compound & symmetry & theory & lattice vibrational free energy at 50 K [meV/atom] & lattice vibrational free energy at 100 K [meV/atom] & lattice vibrational free energy at 200 K [meV/atom] & lattice vibrational free energy at 298 K [meV/atom] & lattice vibrational free energy at 600 K [meV/atom] & lattice vibrational free energy at 1000 K [meV/atom] \\
\hline
Mg$_3$Se$_2$S & Immm & r2SCAN & 34 & 31 & 15 & -11 & -135 & -359 \\
hexagonal close-packed zinc & - & r2SCAN & 22 & 17 & -9 & -45 & -201 & -469 \\
BiGaAl$_2$S$_6$ & C2/c & r²SCAN+rVV10 & 43 & 39 & 23 & -3 & -122 & -339 \\
sodium manganese pyrophosphate & P$\bar{1}$ & r²SCAN+U & 81 & 79 & 69 & 51 & -36 & -203 \\
Zr$_2$O(AsO$_4$)$_2$ & Cmce & r2SCAN & 74 & 73 & 64 & 47 & -37 & -203 \\
Cu$_2$ZnO$_3$ & Pmmn & r2SCAN & 56 & 54 & 43 & 24 & -74 & -259 \\
RbVOF$_3$ & Pbam & r²SCAN+U & 52 & 49 & 33 & 9 & -105 & -313 \\
CaIrO3-type magnesium metagermanate & - & r2SCAN & 76 & 75 & 68 & 56 & -17 & -168 \\
Rb4La3YS8 & R-3m & r²SCAN+rVV10 & 27 & 23 & 1 & -32 & -176 & -427 \\
tricalcium uranate & P2$_1$/c & r2SCAN & 56 & 54 & 43 & 24 & -73 & -258 \\
Cd7ZnTe8 & F-43m & r²SCAN+rVV10 & 17 & 9 & -23 & -66 & -242 & -536 \\
BaCr$_4$S$_7$ & P2$_1$/c & r2SCAN & 42 & 40 & 26 & 2 & -111 & -319 \\